{"formula": "moncheite (PtTe2)", "xc": "DFT-LDA", "unit-cell volume (3 atoms) [Å³]": 71.38}
{"formula": "tetragonal Ni4Mn2NbTiSb4", "sg": "I-4", "xc": "r²SCAN", "unit-cell volume (Z = 2) [Å³]": 419.0, "volume per atom [Å³]": 17.46}